DFT results

monoclinic Sc₃Sn₄B (C2, #5)
functional: r2SCAN meta-GGA
V/N: 21.4 Å³/atom

monoclinic In₂ZrI₄Cl₂ (C2/m, #12)
functional: r²SCAN+rVV10
V/N: 34.9 Å³/atom

trigonal Mg₆Ir₂Pd (P-3m1, #164)
functional: r2SCAN meta-GGA
V/N: 16.6 Å³/atom

cubic PtAg (Pm-3m, #221)
functional: HSE06 hybrid DFT
V/N: 16.3 Å³/atom

Ti2Ag3 (I4/mmm), at 5 GPa
functional: HSE06 hybrid DFT
V/N: 16.7 Å³/atom

triclinic Ba₂Cu₂VF₁₂ (P-1, #2)
functional: r²SCAN+U
V/N: 13.5 Å³/atom

Ba2Ag3Ga5 (Ibam)
functional: r2SCAN meta-GGA
V/N: 23.1 Å³/atom

triclinic NbV₃O₁₀ (P1, #1), at 3 GPa
functional: r2SCAN meta-GGA
V/N: 12.2 Å³/atom

MgLa4Ag2Zn (R-3m)
functional: r2SCAN meta-GGA
V/N: 28.3 Å³/atom

rhombohedral Sc₃TiCo₈ (R3m, #160)
functional: r2SCAN meta-GGA
V/N: 13.3 Å³/atom

K2Mg3SiP4 (C222)
functional: r2SCAN meta-GGA
V/N: 24.3 Å³/atom

orthorhombic Nb₁₄PtGa (Cmmm, #65)
functional: r2SCAN meta-GGA
V/N: 17.6 Å³/atom